Simulation summary

compound; space group; theory; energy above hull (E_hull) [meV per atom]; E_coh per atom [eV/atom]; density [g/cm³]; formation energy E_f calculated with spin–orbit coupling (SOC) [eV/atom]
In3HfF7; Cm; r2SCAN+rVV10; 85; 4.72; 5.24; -2.817